Simulation summary

At the r2SCAN+rVV10 level, Mg2TeSe in P3m1 shows an isochoric heat capacity (50 K) of 33.2 J/(mol K), an isochoric heat capacity (100 K) of 60.8 J/(mol K), an isochoric heat capacity (200 K) of 85.6 J/(mol K), an isochoric heat capacity (298 K) of 92.8 J/(mol K), an isochoric heat capacity (600 K) of 98.0 J/(mol K) and an isochoric heat capacity (1000 K) of 99.2 J/(mol K). At the DFT-r2SCAN level, BaP4O11 in P21/c shows a vibrational entropy (50 K) of 43 J/(mol K), a vibrational entropy (100 K) of 104 J/(mol K), a vibrational entropy (200 K) of 211 J/(mol K), a vibrational entropy (298 K) of 301 J/(mol K), a vibrational entropy (600 K) of 507 J/(mol K) and a vibrational entropy (1000 K) of 690 J/(mol K). At the DFT-r2SCAN level, Mo70N30 glass (remark: a learned potential made the glass; some cells are partly ordered) shows a states at Fermi level of 0.53 per eV per atom and a bare Sommerfeld coefficient of 1.6 ×10⁻⁴ k_B/K per atom. According to DFT-r2SCAN, hexagonal ScBeLa3S7 in P63, hexagonal has a vibrational entropy (50 K) of 36 J/(mol K), a vibrational entropy (100 K) of 113 J/(mol K), a vibrational entropy (200 K) of 253 J/(mol K), a vibrational entropy (298 K) of 355 J/(mol K), a vibrational entropy (600 K) of 553 J/(mol K) and a vibrational entropy (1000 K) of 703 J/(mol K). At the DFT-r2SCAN level, V2CSb in P63/mmc shows an energy above hull of 124 meV/atom, a cohesive energy of 5.23 eV/atom, a states at Fermi level of 0.43 per eV per atom, an unenhanced Sommerfeld coefficient of 4.08 mJ/(mol K²), a density of 7.18 g/cm³ and a formation energy with spin-orbit coupling of -0.353 eV/atom. At the r2SCAN+rVV10 level, 66.7SiO2–33.3PbO glass (mol%) (remark: a learned potential made the glass) shows a vibrational entropy at 300 K of 2.41 k_B per atom and a zero-point energy of 87.6 meV/atom. At the PBEsol+DMFT level, orthorhombic FeMoLu in Imma, orthorhombic shows an electronic heat capacity coefficient γ of 16.350 mJ/(mol K²). At the DFT-r2SCAN level, LaThNi2 in P21/m shows an energy above hull of 0.0 meV/atom, a cohesive energy of 5.14 eV/atom, a states at Fermi level of 0.75 per eV per atom, an unenhanced Sommerfeld coefficient of 7.12 mJ/(mol K²), a density of 9.13 g/cm³ and a formation energy with spin-orbit coupling of -0.364 eV/atom.